DFT results

r2SCAN+rVV10 run on Pb₄SnS₅ (space group C2/m, #12) finished: volume of the unit cell = 516.4 Å³, number of atoms in the cell = 20
GGA-PBEsol run on ReAlSn (space group P4/nmm) finished: volume of the unit cell (Z = 2) = 99.10 Å³, volume per atom = 16.52 Å³
r2SCAN meta-GGA run on NbWMo (space group P3m1, #156) finished: volume of the unit cell (Z = 1) = 49.17 Å³, volume per atom = 16.39 Å³
r2SCAN meta-GGA run on Zr₂SiSe (space group P6₃/mmc, #194) finished: volume of the unit cell = 164.6 Å³, number of atoms in the cell = 8
GGA-PBE run on YAlO₃ (space group Cm, #8) finished: volume of the unit cell = 258.1 Å³, number of atoms in the cell = 20
DFT-LDA run on Pb2CdSnS4 (space group R-3m) finished: volume of the unit cell (hexagonal axes, Z = 3) = 549.5 Å³
r2SCAN meta-GGA run on β1-Cu3Al (space group Fm-3m) finished: volume of the unit cell = 193.3 Å³, number of atoms in the cell = 16, volume per atom = 12.08 Å³
r2SCAN+D3 run on La2O2(SO4) (space group C2/c) finished: volume of the unit cell (Z = 4) = 490.3 Å³
r2SCAN meta-GGA run on Sc2ZrAs2 (space group P4/mbm) finished: volume of the unit cell = 196.8 Å³, number of atoms in the cell = 10, volume per atom = 19.68 Å³
MACE-MPA-0 (machine-learned potential) run on VFe₂Ni₂ (space group C2/m, #12) (remark: not the ground state) finished: volume of the unit cell = 116.0 Å³, number of atoms in the cell = 10
r2SCAN meta-GGA run on K₄BeF₆ (space group Cc, #9) finished: volume of the unit cell = 722.0 Å³, number of formula units Z = 4
GGA-PBEsol run on IrTe₂ (space group P3̄m1, #164) finished: volume of the unit cell (3 atoms) = 71.49 Å³